Compound  Symmetry  Method  Remark  Result
PdNF  P-1  r2SCAN+rVV10  may be too low, without LO-TO splitting  highest phonon frequency 2259 cm-1
ε-copper(I) antimonide  -  r2SCAN  -  highest phonon frequency 204 cm-1; mean phonon frequency 119 cm-1; Debye temperature of the mean phonon frequency 229 K; widest phonon gap 0 cm-1; zero point energy 22.2 meV/atom; isochoric specific heat at 298 K 0.310 J/(g K)
C10H6CoN6NaO8  P-1  r2SCAN+rVV10  -  highest phonon frequency 3193 cm-1; highest longitudinal phonon frequency at gamma 3193 cm-1; mean phonon frequency 881 cm-1; Debye temperature of the mean phonon frequency 1690 K; widest phonon gap 1464 cm-1; zero point energy 163.9 meV/atom
SrTiTeO6  P-31c  r2SCAN  -  highest phonon frequency 736 cm-1; highest longitudinal phonon frequency at gamma 736 cm-1; mean phonon frequency 380 cm-1; Debye temperature of the mean phonon frequency 729 K; widest phonon gap 40 cm-1; zero point energy 70.6 meV/atom
NaTlF4  P3121  r2SCAN  -  highest phonon frequency 467 cm-1; highest longitudinal phonon frequency at gamma 467 cm-1; mean phonon frequency 226 cm-1; Debye temperature of the mean phonon frequency 433 K; widest phonon gap 0 cm-1; zero point energy 42.0 meV/atom
La3BeAlS7  P63  r2SCAN  -  highest phonon frequency 548 cm-1; highest longitudinal phonon frequency at gamma 546 cm-1; mean phonon frequency 220 cm-1; Debye temperature of the mean phonon frequency 422 K; widest phonon gap 79 cm-1; zero point energy 40.9 meV/atom
Ba(SCN)2  C2/c  r2SCAN  -  highest phonon frequency 2130 cm-1; highest longitudinal phonon frequency at gamma 2130 cm-1; mean phonon frequency 441 cm-1; Debye temperature of the mean phonon frequency 847 K; widest phonon gap 1277 cm-1; zero point energy 82.1 meV/atom
copper iron tin sulphide  I-42m  r2SCAN  -  highest phonon frequency 350 cm-1; highest longitudinal phonon frequency at gamma 340 cm-1; mean phonon frequency 199 cm-1; Debye temperature of the mean phonon frequency 382 K; widest phonon gap 73 cm-1; zero point energy 37.0 meV/atom
Ba2Ti3S8  C2/m  r2SCAN+rVV10  -  highest phonon frequency 407 cm-1; highest longitudinal phonon frequency at gamma 407 cm-1
Ta3Sb(PO4)6  R3  r2SCAN  -  highest phonon frequency 1250 cm-1; mean phonon frequency 492 cm-1; Debye temperature of the mean phonon frequency 944 K; widest phonon gap 259 cm-1; zero point energy 91.5 meV/atom; isochoric specific heat at 298 K 0.446 J/(g K)
double perovskite Ba2ScNbO6  -  r2SCAN  -  highest phonon frequency 794 cm-1; mean phonon frequency 300 cm-1; Debye temperature of the mean phonon frequency 575 K; widest phonon gap 175 cm-1; zero point energy 55.7 meV/atom; isochoric specific heat at 298 K 0.402 J/(g K)
Ca2MnN3  P-1  r2SCAN  -  highest phonon frequency 870 cm-1; mean phonon frequency 357 cm-1; Debye temperature of the mean phonon frequency 684 K; widest phonon gap 89 cm-1; zero point energy 66.3 meV/atom; isochoric specific heat at 298 K 0.649 J/(g K)
MgFe2SnO6  R3  r2SCAN+U  -  highest phonon frequency 679 cm-1; highest longitudinal phonon frequency at gamma 666 cm-1; mean phonon frequency 372 cm-1; Debye temperature of the mean phonon frequency 714 K; widest phonon gap 9 cm-1; zero point energy 69.2 meV/atom
Cs2CaEuBi2  P-4m2  r2SCAN+rVV10  -  highest phonon frequency 174 cm-1; highest longitudinal phonon frequency at gamma 168 cm-1; mean phonon frequency 74 cm-1; Debye temperature of the mean phonon frequency 142 K; widest phonon gap 22 cm-1; zero point energy 13.8 meV/atom
Mn3VO8  Cmc21  r2SCAN+U  -  highest phonon frequency 729 cm-1; highest longitudinal phonon frequency at gamma 729 cm-1; mean phonon frequency 428 cm-1; Debye temperature of the mean phonon frequency 821 K; widest phonon gap 0 cm-1; zero point energy 79.6 meV/atom
La6FeGe2S14  P3  r2SCAN  -  highest phonon frequency 433 cm-1; highest longitudinal phonon frequency at gamma 433 cm-1; mean phonon frequency 191 cm-1; Debye temperature of the mean phonon frequency 366 K; widest phonon gap 47 cm-1; zero point energy 35.5 meV/atom
BaCa2AgF8  P-1  r2SCAN  -  highest phonon frequency 475 cm-1; highest longitudinal phonon frequency at gamma 475 cm-1; mean phonon frequency 221 cm-1; Debye temperature of the mean phonon frequency 424 K; widest phonon gap 0 cm-1; zero point energy 41.1 meV/atom
AgScF4  P21/c  r2SCAN  -  highest phonon frequency 630 cm-1; highest longitudinal phonon frequency at gamma 630 cm-1; mean phonon frequency 236 cm-1; Debye temperature of the mean phonon frequency 453 K; widest phonon gap 0 cm-1; zero point energy 44.0 meV/atom
KTl2UI6  R3  r2SCAN+U  -  highest phonon frequency 131 cm-1; highest longitudinal phonon frequency at gamma 131 cm-1; mean phonon frequency 60 cm-1; Debye temperature of the mean phonon frequency 114 K; widest phonon gap 11 cm-1; zero point energy 11.1 meV/atom
SrPdO(AsO4)  C2/c  r2SCAN  has imaginary modes; may be too low, without LO-TO splitting  highest phonon frequency 837 cm-1
MnGe2O6  P42/mnm  r2SCAN+U  -  highest phonon frequency 831 cm-1; mean phonon frequency 450 cm-1; Debye temperature of the mean phonon frequency 863 K; widest phonon gap 58 cm-1; zero point energy 83.7 meV/atom; isochoric specific heat at 298 K 0.514 J/(g K)
BaCuP2O7  P-1  r2SCAN  -  highest phonon frequency 1245 cm-1; highest longitudinal phonon frequency at gamma 1245 cm-1; mean phonon frequency 468 cm-1; Debye temperature of the mean phonon frequency 897 K; widest phonon gap 137 cm-1; zero point energy 87.0 meV/atom
BiInTe  Pnma  r2SCAN+rVV10  -  highest phonon frequency 178 cm-1; mean phonon frequency 94 cm-1; Debye temperature of the mean phonon frequency 181 K; widest phonon gap 16 cm-1; zero point energy 17.5 meV/atom; isochoric specific heat at 298 K 0.162 J/(g K)
ZnCoCr4O8  F-43m  r2SCAN+U  -  highest phonon frequency 703 cm-1; highest longitudinal phonon frequency at gamma 689 cm-1; mean phonon frequency 404 cm-1; Debye temperature of the mean phonon frequency 775 K; widest phonon gap 15 cm-1; zero point energy 75.2 meV/atom